When A15 V3Pt (space group Pm-3n) is calculated with r²SCAN, the electronic density of states N(E_F) with SO coupling is 1.05 per eV per atom and the cohesive energy with SOC is 5.26 eV/atom. When Rb2Am3O6 (space group C2/m) is calculated with r²SCAN, the electronic density of states N(E_F) with SO coupling is 0.26 per eV per atom. When NiCrTe4 (space group P2/m) is calculated with r2SCAN+rVV10, the electronic density of states N(E_F) with SO coupling is 0.30 per eV per atom. We ran r²SCAN on BaOs2P2 (space group I4/mmm) and found that its electronic density of states N(E_F) with SO coupling is 0.35 per eV per atom.